Calculations on InAl2NAs2 [P3m1] (-1% biaxial strain in the (0001) plane) with PBEsol yield a lowest optical phonon at the zone centre (negative if imaginary) of 50.91 cm⁻¹.

With r²SCAN, we obtain for BiCuS [Pnma] a permittivity at 633 nm (ε1) of 12 and a permittivity at 633 nm (ε2) of 14.